Computed values

Ag2BGaS4 (I-4, #82), T/K = 300 | r2SCAN | upper cut-off frequency enclosing 50% of the integrated spectral thermal conductivity κ(ω) for 100 nm grains 43 cm⁻¹ | upper cut-off frequency enclosing 90% of the integrated spectral thermal conductivity κ(ω) for 100 nm grains 175 cm⁻¹
In2ZnZr3 (P4/mmm, #123) | PBEsol | lowest optical-branch frequency at the BZ center (negative for an imaginary mode) 75.73 cm⁻¹
Ir5Pd (Cmmm, #65) | r2SCAN | average interband dielectric loss factor ε″ over the 800–2500 nm band 101
zinc nitride fluoride (Zn2NF) (Pna21, #33) | r2SCAN | 3d orbital population per Zn atom (occupied states) 9.9 | centre of gravity of the occupied Zn 3d states with respect to the top of the valence band -5.29 eV | 2p orbital population per N atom (occupied states) 4.9 | centre of gravity of the occupied N 2p states with respect to the top of the valence band -2.39 eV | 2p orbital population per F atom (occupied states) 5.8 | centre of gravity of the occupied F 2p states with respect to the top of the valence band -4.10 eV
CmFe2AsN (Cmcm, #63) | r2SCAN | total magnetization 6.8 μB per formula unit | magnetisation μ_0M 1.09 T | spin polarisation at the Fermi level -20 %
InPt4 (I4/m, #87) | r2SCAN | absorptive part of the interband relative permittivity at 3 eV 11 | absorptive part of the interband relative permittivity at 5 eV 5.7
tetragonal CuAlS2(101) covered by tetragonal Hf3Si2(100) | r2SCAN+rVV10 | shortest interatomic distance across the interface 2.31 Å | interfacial dipole -0.98 eV
fcc Au(111) on trigonal La2O3(0001) | r2SCAN+rVV10 with HSE06 band edges (remark: this method failed a lab check: a barrier's change between two metals on one substrate) | electron barrier height 2.95 eV | hole barrier height 2.32 eV
Y3TeSe2 (P-3m1) | r2SCAN+rVV10 | spectral position of the reflectivity minimum 430 nm | reflectivity at the dip wavelength 9 %
Br8Fe2KNa (P-3, #147) | HSE06 | calculated band gap 3.10 eV
Zr3Ta3Si2B (P-62m) | r2SCAN | formation energy from the elements -0.66 eV atom⁻¹
α-silver gallium oxide (R-3m, #166) | HSE06 | calculated band gap 2.03 eV [lab value: band gap = 2.38 eV (α, delafossite)]
beta-zirconium diiodide | r2SCAN+rVV10 | distance to the convex hull 0.0 meV/atom | cohesive energy 4.01 eV atom⁻¹ | density 5.94 g/cm^3 | heat of formation with spin-orbit effects included -1.030 eV atom⁻¹ [lab value: ZrI2 (phase not stated): formation enthalpy = -0.89619 eV/atom (298 K)]
LaNi2SbP (P4/nmm) | r2SCAN | electric field gradient (EFG) V_zz at lanthanum nuclei -3.54 ×10²¹ V/m² | η_Q(La) 0.00 | La quadrupolar coupling magnitude 17.6 MHz | highest pure quadrupole resonance frequency of lanthanum 3.78 MHz | electric field gradient (EFG) V_zz at antimony nuclei 5.76 ×10²¹ V/m² | η_Q(Sb) 0.00
Ga9Sc2Zn (P4/mmm, #123) | r2SCAN | first-neighbor distance r(Ga–Ga) 2.83 Å | NN Zn–Ga separation 2.83 Å | NN Sc–Ga separation 2.87 Å
Ag2BeGeSe4 (I-4, #82), germanium-on-beryllium antisite defect (GeBe), in the growth environment that most promotes this defect | r2SCAN with HSE06 band edges (remark: further charges may be stable) | formation energy with the Fermi level at midgap 0.86 eV